{"compound": "Zn3BeO4", "space_group": "I-42m", "method": "r2SCAN, harmonic, at constant volume", "harmonic phonon specific heat Cph at 298 K using the r2SCAN functional [J/(mol K)]": 145.6}